{"compound": "Sr2Ag2Hg2Nb3O10", "space_group": "Cmmm, #65", "method": "r²SCAN+rVV10, for the best-conducting or the mean polarisation", "ħω at interband Im ε = 1 (best-conducting or mean polarization) [eV]": 0.45, "energy of the lowest-lying plasmon mode for the most conducting or the mean polarization [eV]": 2.18}